{"compound": "IrNi5PtAg", "space_group": "I212121", "method": "PBEsol", "cell volume V [Å³]": 392.7, "number of formula units Z": 4}
{"compound": "InBi", "space_group": "P6₃mc", "method": "PBE", "unit cell volume [Å³]": 160.6, "number of atoms in the cell": 4}
{"compound": "Ni5PbAs", "space_group": "P4/mmm", "method": "HSEsol", "unit cell volume [Å³]": 89.01, "number of formula units Z": 1}
{"compound": "ordered GaAs₀.₇₅Sb₀.₂₅", "space_group": "P4̄m2", "method": "MS1", "cell volume V [Å³]": 196.8, "number of atoms in the cell": 8, "volume per atom [Å³]": 24.61}
{"compound": "KCrO₂", "space_group": "P6₃/mmc", "method": "r2SCAN+rVV10", "conventional cell volume [Å³]": 94.32, "number of formula units Z": 2}
{"compound": "CaCoNiPb₂", "space_group": "P4₂/mmc", "method": "PBEsol", "unit cell volume [Å³]": 212.5, "number of formula units Z": 2}
{"compound": "HfMoSi₂C₄", "space_group": "P3m1", "method": "mBEEF", "volume of the conventional unit cell [Å³]": 97.86, "number of atoms in the cell": 8}
{"compound": "In₅AlN₆", "space_group": "Cmmm", "method": "PET-OMat-S (machine-learned potential)", "conventional cell volume (Z = 2) [Å³]": 298.6, "volume per atom [Å³]": 12.44}
{"compound": "Mn3B", "space_group": "I-4", "method": "r2SCAN", "cell volume V [Å³]": 326.4, "number of formula units Z": 8}
{"compound": "Rh2TiIn", "space_group": "P4/mmm", "method": "r2SCAN", "cell volume V [Å³]": 62.80, "number of atoms in the cell": 4, "volume per atom [Å³]": 15.70}
{"compound": "Cu₂FeAlO₄", "space_group": "P312", "method": "MACE-MPA-0 (machine-learned potential)", "conventional cell volume [Å³]": 269.7, "number of atoms in the cell": 24}
{"compound": "Pt", "space_group": "Fm3̄m", "method": "AM05", "cell volume [Å³]": 59.59, "number of atoms in the cell": 4, "volume per atom [Å³]": 14.90}
{"compound": "SrLaCuGa", "space_group": "F4̄3m", "method": "rVV10", "cell volume V [Å³]": 433.3, "number of formula units Z": 4}
{"compound": "CaIrCuGe₂", "space_group": "I4̄m2", "method": "r2SCAN", "volume of the unit cell [Å³]": 177.2, "number of atoms in the cell": 10}
{"compound": "CrAg₅", "space_group": "Cmmm", "method": "r2SCAN", "conventional cell volume [Å³]": 205.9, "number of formula units Z": 2}
{"compound": "In₇NP₃As₃", "space_group": "R3m", "method": "r2SCAN", "cell volume V (hexagonal axes, 42 atoms) [Å³]": 1065, "volume per atom [Å³]": 25.37}
{"compound": "WRuPtPd", "space_group": "Pmmm", "method": "PET-MAD-S 1.6 (machine-learned potential)", "unit cell volume (Z = 1) [Å³]": 58.73}
{"compound": "BaSrMgTeO6", "space_group": "F-43m", "method": "HSE06", "unit cell volume [Å³]": 516.8, "number of atoms in the cell": 40}
{"compound": "Sc₂GeHfO₇", "space_group": "Cm", "method": "r2SCAN", "unit-cell volume (Z = 2) [Å³]": 297.4}
{"compound": "Na₆CdBr₆Cl₂", "space_group": "Fm3̄m", "method": "r2SCAN+rVV10", "volume of the unit cell [Å³]": 1547, "number of formula units Z": 4}
{"compound": "BaSrNi₆", "space_group": "R3̄m", "method": "r2SCAN", "unit cell volume (hexagonal axes) [Å³]": 445.8, "number of formula units Z": 3}
{"compound": "BaSe₇O₁₅", "space_group": "Pm", "method": "r2SCAN+rVV10", "unit cell volume [Å³]": 343.6, "number of formula units Z": 1, "volume per atom [Å³]": 14.94}
{"compound": "PrCu₂B₂", "space_group": "Fmmm", "method": "PBEsol+U", "unit cell volume (Z = 4) [Å³]": 251.8}
{"compound": "TaMoCo6", "space_group": "Pmm2", "method": "r2SCAN", "unit-cell volume (8 atoms) [Å³]": 96.80}